Simulation summary

r2SCAN meta-GGA gives FeRhIr6 in P4/mmm an EFG tensor eigenvalue V_zz for Fe of -0.56 ×10²¹ V/m² and a quadrupole asymmetry parameter for iron of 0.72.
r2SCAN meta-GGA predicts that monoclinic RbVO₂(SO₄)·3H₂O in P2₁ has an EFG tensor eigenvalue V_zz for Rb of 3.16 ×10²¹ V/m², a quadrupole asymmetry parameter for rubidium of 0.62, a Rb quadrupolar coupling magnitude of 10.2 MHz, a Rb NQR frequency ν_NQR (highest line) of 5.42 MHz, an EFG tensor eigenvalue V_zz for V of -7.43 ×10²¹ V/m² and a quadrupole asymmetry parameter for vanadium of 0.94.
r2SCAN meta-GGA predicts that tetragonal MnPd₅Ag₂ in I4/mmm has an EFG tensor eigenvalue V_zz for Mn of -0.21 ×10²¹ V/m², a quadrupole asymmetry parameter for manganese of 0.00, a Mn quadrupolar coupling magnitude of 1.71 MHz, a Mn NQR frequency ν_NQR (highest line) of 0.514 MHz, an EFG tensor eigenvalue V_zz for Ag of -1.29 ×10²¹ V/m² and a quadrupole asymmetry parameter for silver of 0.00.
r2SCAN meta-GGA gives cubic Cs₂KRuF₆ in Fm-3m an EFG tensor eigenvalue V_zz for F of 11.1 ×10²¹ V/m² and a quadrupole asymmetry parameter for fluorine of 0.00.